Computed values

- Ga4SrBa3Si4 (P-6m2, hexagonal): PBEsol unit-cell volume 302.6 Å³, number of formula units Z 1
- Hg2SSe (P3m1, trigonal): PBE+D3 unit cell volume 333.5 Å³, number of formula units Z 3
- MnS (P63/mmc): r2SCAN volume of the conventional unit cell 68.12 Å³, number of formula units Z 2
- TlY2RbS4 (P-6m2, hexagonal): r2SCAN unit cell volume 214.2 Å³, number of formula units Z 1
- Gd6Mg23C (Fm-3m, cubic): PBE+U unit cell volume 2916 Å³, number of formula units Z 4
- WSiC2 (Cm, monoclinic): PBEsol cell volume 276.5 Å³, number of atoms in the cell 24
- ordered AlP0.5As0.5 (Ima2, orthorhombic): PET-OMAD-S (machine-learned potential) unit cell volume (32 atoms) 692.1 Å³
- orthorhombic ZnSb (Pbca): PBE unit cell volume 403.8 Å³, number of atoms in the cell 16, volume per atom 25.24 Å³
- Sr2Bi4Ti5O18 (Aea2): HSE06 conventional cell volume 1467 Å³, number of atoms in the cell 116
- Ru2Ge (Immm): LDA cell volume (6 atoms) 83.99 Å³
- SnCuAg2 (Pmmn, orthorhombic): PBEsol cell volume 134.4 Å³, number of formula units Z 2
- Sc5LuSe4O4 (P-1, triclinic): MACE-MPA-0 (machine-learned potential) unit cell volume (14 atoms) 238.9 Å³, volume per atom 17.06 Å³
- RhNaF6 (R-3, rhombohedral): r2SCAN (remark: doubtful: two programs disagree under PBEsol) cell volume (hexagonal axes, Z = 3) 336.9 Å³
- InGeSbO6 (P42nm): r2SCAN unit cell volume (18 atoms) 201.1 Å³
- AuIn4AlTe8 (P-42m): PBEsol unit cell volume 467.9 Å³, number of formula units Z 1, volume per atom 33.42 Å³
- Zr2HfInN4 (P2/m, monoclinic): HSE06 unit cell volume (8 atoms) 95.96 Å³, volume per atom 11.99 Å³
- ZnBeS2 (Cm, monoclinic): BEEF-vdW unit cell volume 139.6 Å³, number of atoms in the cell 8
- ZnIn2SSe3 (P1): HSE06 unit cell volume 188.7 Å³, number of formula units Z 1
- SbPS4 (I-4, tetragonal): PBEsol volume of the unit cell (12 atoms) 275.8 Å³, volume per atom 22.98 Å³
- SnTiTe4 (I-4, tetragonal): r2SCAN unit cell volume (12 atoms) 453.0 Å³, volume per atom 37.75 Å³
- Ti2CaO4 (Cmcm, orthorhombic): r2SCAN volume of the conventional unit cell 301.2 Å³, number of formula units Z 4, volume per atom 10.76 Å³
- Ni3PdCo2As3 (Amm2, orthorhombic): PET-OMat-S (machine-learned potential) cell volume V 230.6 Å³, number of formula units Z 2
- In5P3Te3 (Pmm2): r2SCAN+rVV10 cell volume (Z = 1) 328.5 Å³, volume per atom 29.86 Å³
- In3AlSe8 (Cm, monoclinic): PET-OMat-S+D3(BJ) (machine-learned potential) unit cell volume 593.4 Å³, number of formula units Z 2
- AgAuTe4 (P2/c): PBE cell volume V 353.4 Å³, number of atoms in the cell 12
- PtBa3N (Pm-3m, cubic): PET-OMAD-S (machine-learned potential) volume of the conventional unit cell 150.6 Å³, number of atoms in the cell 5, volume per atom 30.12 Å³
- KBC (P-6m2, hexagonal): PET-OMat-S (machine-learned potential) unit cell volume (Z = 1) 35.07 Å³
- GaAgSe2O8 (C2/m, monoclinic): MACE-MPA-0 (machine-learned potential) volume of the conventional unit cell (Z = 2) 362.1 Å³, volume per atom 15.09 Å³
- AuK3O (Pm-3m, cubic): PBE cell volume V (5 atoms) 151.5 Å³, volume per atom 30.31 Å³
- GaRh2LaGe (I4mm, tetragonal): r2SCAN unit cell volume 187.8 Å³, number of atoms in the cell 10, volume per atom 18.78 Å³
- ordered Cd0.25Zn0.75S0.5Te0.5 (P-4m2, tetragonal): LDA cell volume (8 atoms) 195.0 Å³, volume per atom 24.38 Å³
- Al4Sb3P (P-43m, cubic): WC conventional cell volume 217.6 Å³, number of formula units Z 1